PET-OMAD-S (machine-learned potential) run on tetragonal intermetallic PtLi₈ (space group I4/mmm) finished: unit cell volume (Z = 2) = 300.5 Å³
r2SCAN run on orthorhombic lithium iron nickel antimonide (LiFe₂Ni₃Sb₃) (space group Imm2) finished: unit cell volume (Z = 2) = 297.7 Å³, volume per atom = 16.54 Å³
r2SCAN run on rhombohedral In₂GeP₂ (space group R3m) finished: unit cell volume (hexagonal axes) = 757.2 Å³, number of atoms in the cell = 30, volume per atom = 25.24 Å³
PBEsol run on Pb3SnS4 (space group R-3m) finished: unit cell volume (hexagonal axes) = 604.3 Å³, number of atoms in the cell = 24, volume per atom = 25.18 Å³
PBEsol run on orthorhombic barium zirconium titanium oxide (Ba₃ZrTi₂O₉) (space group Cmm2) finished: unit cell volume = 405.1 Å³, number of atoms in the cell = 30
OFR2 run on argutite (GeO₂) finished: unit cell volume (Z = 2) = 56.50 Å³
PET-OMat-S (machine-learned potential) run on hexagonal ordered Cs₂.₅K₀.₅Sb (space group P6̄m2) finished: unit cell volume (8 atoms) = 443.2 Å³, volume per atom = 55.40 Å³
PBEsol run on rhombohedral intermetallic Mg₈Ag₆Sn (space group R3̄) finished: unit cell volume (hexagonal axes) = 928.4 Å³, number of atoms in the cell = 45
r2SCAN run on orthorhombic intermetallic Ni₇Pt₅ (space group C222) finished: unit cell volume = 310.1 Å³, number of formula units Z = 2
LDA run on cubic magnesium silver antimonide (Mg₂AgSb) (space group Fm3̄m) finished: unit cell volume = 322.8 Å³, number of formula units Z = 4
GAM run on tetragonal intermetallic LaAu₄ZnIn (space group I4̄m2) finished: unit cell volume = 304.3 Å³, number of formula units Z = 2
r2SCAN+U run on monoclinic cobalt iron vanadium oxide (CoFeVO₅) (space group C2/m) finished: unit cell volume = 413.8 Å³, number of formula units Z = 4